DFT results

With r2SCAN+D4, for the best-conducting or the mean polarisation, we obtain for intermetallic TiW5 in No. 65 (remark: above a zero of ε1 at 2.21 eV that is too damped to count) an energy of the first plasmon for the polarisation of highest conductivity or averaged over polarisations of 15.80 eV. Calculations on HoCrO4 in I4122 with r2SCAN+U yield an in-plane (ab) electron effective mass of 6.8 m₀ and an electron effective mass along [001] of 2.2 m₀. With DSH, we obtain for PSI in No. 12 a calculated E_gap of 1.63 eV. Calculations on In0.5625Al0.4375As/In0.75Al0.25As0.625P0.375 on InP(001) with HSE06+SOC yield a CBM of the second layer relative to the first layer of -0.097 eV, a VBM of the first layer relative to the second layer of 0.038 eV, a calculated bandgap of the first layer of 1.293 eV and a calculated bandgap of the second layer of 1.234 eV. With hybrid DFT (HSE06), we obtain for AlGeTe3 (10-11) in No. 162 (Te termination above Al, from the bulk band edges) an E_vac − E_CBM of 4.11 eV. Calculations on Nb0.58Ti0.27Ga0.15Ox glass with r2SCAN+rVV10 (remark: a learned potential made the glass) yield an average Ga Born effective charge Z* of 3.47 e, an average Nb Born effective charge Z* of 6.12 e, an average O Born effective charge Z* of -2.47 e and an average Ti Born effective charge Z* of 5.16 e. With r2SCAN with HSE06 band edges, we obtain for interstitial calcium (Ca_{i}) in tricalcium tungstate (Ca3WO6) in No. 148 (in the growth environment that most promotes this defect) (remark: further charges may be stable) an E_form at the VBM (q = +2) of -4.23 eV and an E_form at the VBM (q = +1) of -0.50 eV. With DFT (r2SCAN), we obtain for Rh6IrZn in C2/m a Fermi-level DOS projected onto Rh 4d orbitals (per eV per Rh atom) of 1.07, a Fermi-level DOS projected onto Ir 5d orbitals (per eV per Ir atom) of 1.12 and a Fermi-level DOS projected onto Zn 3d orbitals (per eV per Zn atom) of 0.024. With DFT (r2SCAN), we obtain for the (101) facet of HfTi2Pd4Sb4 (hafnium titanium palladium antimonide) in No. 121 (Pd termination above TiSb, from the bulk band edges) a surface ionization potential of 4.43 eV. With DFT (r2SCAN), we obtain for intermetallic Y2Ni16Zn in No. 160 an average Bader volume per Y atom of 13.9 Å3, an average Bader volume per Ni atom of 12.2 Å3 and an average Bader volume per Zn atom of 11.3 Å3. With r2SCAN+SOC, we obtain for Zn2OS in No. 122 an a-axis electrical conductivity per relaxation time σ/τ of the undoped material at 900 K of 0.00016 ×10¹⁸ per Ω m s and a c-axis electrical conductivity per relaxation time σ/τ of the undoped material at 900 K of 0.00017 ×10¹⁸ per Ω m s. With r2SCAN with HSE06 band edges, we obtain for HfMo2 on Si(110) (remark: this method failed its lab check) a Schottky barrier to the conduction band of 0.39 eV and a Schottky barrier to the valence band of 0.73 eV. Calculations on Cs2AgZnS5C5N5 in No. 31 with r2SCAN shifted to the HSE06 gap yield a RI at 589 nm (along a) of 1.78, a refractive index n_b at 589 nm of 2.01 and a c-axis refractive index at 589 nm of 1.87. With DFT (r2SCAN), we obtain for L12 Pt3V (100) (a half layer of Pt termination above VPt) a sphere-integrated magnetic moment of the topmost vanadium atoms of 1.15 μ_B. Calculations on β-AlxIn1−xGaO3 (x = 0.5)/β-Al0.5In0.25Ga1.25O3 grown on β-Ga2O3(001) with a dielectric-dependent hybrid+SOC (remark: this method failed a lab check: barrier for holes) yield a VBM of the first layer relative to the second layer of 0.138 eV. With r2SCAN+U+rVV10, we obtain for TlCoBr4 (thallium cobalt bromide) in No. 2 a net spin moment of 0.00 Bohr magnetons per atom. Calculations on a fluorine vacancy (VF) in silver hexafluoroantimonate(V) (AgSbF6) in No. 206 with DD-RSH-CAM yield a (0/+1) charge transition level above the VBM of 4.44 eV, a (0/+1) charge transition level below the CBM of 2.90 eV, a (-1/0) charge transition level above the VBM of 4.77 eV and a (-1/0) charge transition level below the CBM of 2.57 eV. Calculations on RbSbSeTe in No. 160 (using the KSbSeTe cell parameters) with hybrid DFT (HSE06) yield a calculated E_gap of 1.27 eV. Calculations on intermetallic Zr10In3Bi3 in No. 189 with DFT (r2SCAN) yield an electronic density of states at the Fermi level N(E_F) of 0.54 per eV per atom. With r2SCAN+rVV10, we obtain for Pt(111) on Hf-ended SrHfO3(101) (orthorhombic perovskite structure) (remark: this method failed a lab check: a work of adhesion's change between two substrates) an interface separation energy of 1.47 J m-2, an adhesion work (no more than twice the surface energy of the metal) of 1.47 J m-2 and a contact angle of 108 deg. Calculations on Ca3Cu4Sn4 in C2/m with DFT (r2SCAN) yield a copper 3d occupation number per atom of 9.8, a normalized first moment of the occupied Cu 3d projected density of states about E_F of -3.16 eV, a tin 5s occupation number per atom of 1.6, a normalized first moment of the occupied Sn 5s projected density of states about E_F of -7.54 eV, a tin 5p occupation number per atom of 3.6 and a normalized first moment of the occupied Sn 5p projected density of states about E_F of -2.44 eV. With r2SCAN shifted to the HSE06 gap, we obtain for sodalite-type Al6Cd4O12S a direct absorption edge (α = 10 μm⁻¹) of 4.93 eV, a direct absorption coefficient at 589 nm of 0.00 per μm and a theoretical maximum power conversion efficiency of a 0.5 μm thick solar cell from direct absorption of 0.0 %. Calculations on TeSe2 in No. 5 (uniaxial [010] strain of -2%) with HSE06+D3 (remark: without LO-TO splitting) yield a top zone-centre optical mode of 239 1/cm. Calculations on iron tetrapolyvanadate (Fe2V4O13) in No. 14 with r2SCAN+U shifted to the HSE06 gap yield a long-wavelength index of refraction of 2.07, an ε_∞ of 4.30, a refractive index at 589 nm of 2.17, a birefringence in the long-wavelength limit of 0.047, a refractive-index anisotropy at 589 nm of 0.048 and a constringence of 15. With DFT (r2SCAN), we obtain for intermetallic Hf3Pd2AuAl3 in No. 189 (remark: metallic, and in good metals electrons carry most of the heat) a bulk modulus divided by modulus of rigidity of 2.81, a longitudinal sound velocity v_L of 4.57 km s⁻¹, a transverse speed of sound of 2.25 km s⁻¹, a Debye-averaged speed of sound of 2.52 km s⁻¹, a θ_Debye of 288 K and a κ_L,min of 0.74 W m⁻¹ K⁻¹. With DFT (r2SCAN), we obtain for Fe3Sb in Fm-3m an intensity reflection coefficient at 450 nm of 53 %, an intensity reflection coefficient at 550 nm of 53 %, an intensity reflection coefficient at 633 nm of 60 % and an intensity reflection coefficient at 650 nm of 60 %. With r2SCAN+rVV10, we obtain for CuAu2TaTe4 (copper gold tantalum telluride) in No. 28 a net spin moment of 0.00 Bohr magnetons per atom. With DFT (PBEsol), we obtain for LiNbO3-type zinc metastannate in No. 161 a shear modulus G of 76 GPa and an elastic modulus (E) of 201 GPa. With DFT (r2SCAN), we obtain for intermetallic Pd3PtGa in No. 62 an imaginary dielectric function ε_2 (interband only) at 3 eV of 11 and an imaginary dielectric function ε_2 (interband only) at 5 eV of 6.1. With r2SCAN+U, we obtain for magnesium ferrite (MgFe2O4) in No. 227 (T = 600 K) a median heat-carrier MFP of 59 nm, a median group velocity v_g of the heat carriers of 4.2 km s⁻¹ and a τ_median of heat-conducting phonons of 14 ps. With DFT (r2SCAN), we obtain for Zr6Ge2O in No. 128 a density ρ of 7.02 g/cm^3, a decomposition energy (negative if stable) of 254 meV atom⁻¹, a crystal binding energy relative to isolated atoms of 5.92 eV atom⁻¹ and a total density of states (TDOS) at E_F of 0.45 per eV per atom. Calculations on intermetallic CaHfZrIr2 in No. 119 with DFT (r2SCAN) (remark: metallic, and in good metals electrons carry most of the heat) yield a bulk modulus divided by modulus of rigidity of 3.72, a longitudinal sound velocity v_L of 4.09 km s⁻¹, a transverse speed of sound of 1.82 km s⁻¹, a Debye-averaged speed of sound of 2.05 km s⁻¹, a θ_Debye of 217 K and a κ_L,min of 0.54 W m⁻¹ K⁻¹.